Simulation summary

Ag5AuSn in C2/c / r²SCAN / cell volume per atom: 19 Å^3/atom
BiSb3S6 in P21/m / r2SCAN+rVV10 / phonon cut-off frequency ν_max: 352 cm^-1
Co1 Pb3 Zr5 in No. 193 / r²SCAN (remark: metallic, and in good metals electrons carry most of the heat) / K/G: 1.83 / speed of sound (longitudinal): 4.36 km s⁻¹ / sound velocity v_T (shear mode): 2.45 km s⁻¹ / mean sound velocity v_m: 2.73 km s⁻¹ / characteristic Debye temperature Θ: 291 K / minimal lattice thermal conductivity (k_min): 0.66 W/m-K
Np3 O12 Rb2 Sc1 in No. 166 / HSE06 / theoretical energy gap for one spin direction: 3.33 eV